Within HSE06 hybrid DFT, RePt3O6 (Cmmm) (remark: doubtful: the cell is unstable against strain in DFT) is found to have a shear modulus (Hill average) of 73.84 GPa, a Young's modulus (Hill average) of 202.8 GPa, a Poisson's ratio (Hill average) of 0.373, a longitudinal speed of sound in a polycrystal of 5.320 km/s, a transverse speed of sound in a polycrystal of 2.394 km/s and an elastic Debye temperature of 359.5 K.
Ti4Mo (R-3m, no. 166) was studied in PET-OMat-S (machine-learned potential), where its shear modulus (Hill average) equals 29.02 GPa, its Young's modulus (Hill average) equals 80.52 GPa, its elastic constant C11 equals 160.9 GPa, its elastic constant C12 equals 106.9 GPa, its elastic constant C13 equals 91.38 GPa and its elastic constant C33 equals 172.1 GPa.
Within SevenNet-0+D3(BJ) (machine-learned potential), K2ScSbTe3S (Pm, no. 6) is found to have a shear modulus (Hill average) of 12.26 GPa, a Young's modulus (Hill average) of 32.15 GPa, a highest zone-centre vibration of the computed cell of 220.9 cm⁻¹, an energy of mixing from K2ScSbTe4 and K2ScSbS4 in the P2/m structure of 23.75 meV/atom, a Poisson's ratio (Hill average) of 0.311 and a longitudinal speed of sound in a polycrystal of 3.179 km/s.
Within SevenNet-0 (machine-learned potential), Li3Hg2In3SeS7 (P1) is found to have a shear modulus (Hill average) of 14.21 GPa, a Young's modulus (Hill average) of 37.59 GPa, a highest zone-centre vibration of the computed cell of 325.9 cm⁻¹, an energy of mixing from Li3Hg2In3Se8 and Li3Hg2In3S8 in the P-4 structure of 4.763 meV/atom, a Poisson's ratio (Hill average) of 0.323 and a longitudinal speed of sound in a polycrystal of 3.476 km/s.
Within rev-vdW-DF2, CdCl2-type CoCl2 is found to have a shear modulus (Hill average) of 11.16 GPa, a Young's modulus (Hill average) of 29.47 GPa, an elastic constant C11 of 63.97 GPa, an elastic constant C12 of 33.43 GPa, an elastic constant C13 of 10.66 GPa and an elastic constant C33 of 32.73 GPa.
Within vdW-DF-cx, Mg6SnO8 (Fm-3m, no. 225) is found to have a shear modulus (Hill average) of 97.65 GPa, a Young's modulus (Hill average) of 233.5 GPa, an elastic constant C11 of 231.1 GPa, an elastic constant C12 of 76.08 GPa and an elastic constant C44 of 114.0 GPa.
Ga2AlInSe6 (Cm, no. 8) was studied in SevenNet-0+D3(BJ) (machine-learned potential), where its shear modulus (Hill average) equals 16.01 GPa, its Young's modulus (Hill average) equals 41.62 GPa, its highest zone-centre vibration of the computed cell equals 296.1 cm⁻¹, its energy of mixing from GaAlSe3 and GaInSe3 in the Cmc21 structure equals 6.826 meV/atom and its Poisson's ratio (Hill average) equals 0.300.
Within PET-OMAD-S (machine-learned potential), GeTiO4 (Cmmm) is found to have a shear modulus (Hill average) of 110.0 GPa, a Young's modulus (Hill average) of 282.9 GPa, a Poisson's ratio (Hill average) of 0.286, a longitudinal speed of sound in a polycrystal of 8.428 km/s, a transverse speed of sound in a polycrystal of 4.617 km/s and an elastic Debye temperature of 713.9 K.
Within DFT (PBEsol), YGeTaO6 (P-31c, no. 163) (same cell size and shape as YTiTaO6) is found to have a shear modulus (Hill average) of 73.44 GPa, a Young's modulus (Hill average) of 189.8 GPa, an elastic constant C11 of 299.3 GPa, an elastic constant C12 of 132.5 GPa and an elastic constant C13 of 96.96 GPa.
In2Ga2As3Sb (Amm2, no. 38) was studied in PET-MAD-S 1.6 (machine-learned potential), where its shear modulus (Hill average) equals 29.51 GPa, its Young's modulus (Hill average) equals 75.00 GPa, its Poisson's ratio (Hill average) equals 0.271, its Vickers hardness (empirical estimate) equals 4.456 GPa, its longitudinal speed of sound in a polycrystal equals 4.136 km/s and its transverse speed of sound in a polycrystal equals 2.320 km/s.
Within PET-MAD-S 1.6 (machine-learned potential), LiCuAl2S4 (I-4) is found to have a shear modulus (Hill average) of 29.99 GPa, a Young's modulus (Hill average) of 77.79 GPa, an elastic constant C11 of 87.68 GPa, an elastic constant C12 of 48.52 GPa, an elastic constant C13 of 53.08 GPa and an elastic constant C33 of 90.26 GPa.
Within PET-OMat-S (machine-learned potential), Ca2Ag3 (Immm, no. 71) is found to have a shear modulus (Hill average) of 14.50 GPa, a Young's modulus (Hill average) of 39.19 GPa, a Poisson's ratio (Hill average) of 0.351, a longitudinal speed of sound in a polycrystal of 3.429 km/s, a transverse speed of sound in a polycrystal of 1.641 km/s and an elastic Debye temperature of 188.1 K.
Within PET-OMAD-S (machine-learned potential), Cd3Be2STe4 (Cm, no. 8) is found to have a shear modulus (Hill average) of 20.27 GPa, a Young's modulus (Hill average) of 53.37 GPa, a Poisson's ratio (Hill average) of 0.317, a longitudinal speed of sound in a polycrystal of 3.688 km/s, a transverse speed of sound in a polycrystal of 1.910 km/s and an elastic Debye temperature of 212.6 K.